formula	space group	theory	Abbe number	spread of the absorption onset energy E_onset between polarisations [eV]	IPA optical dielectric constant	maximum theoretical power conversion efficiency (PCE) of a solar absorber layer 500 nm thick [%]	absorption coefficient at 589 nm [per μm]
orthorhombic BiMg2O2(AsO4)	Cmcm, no. 63	r2SCAN with independent particles and HSE06's gap	34.3	0.46	3.45	0.0	0.00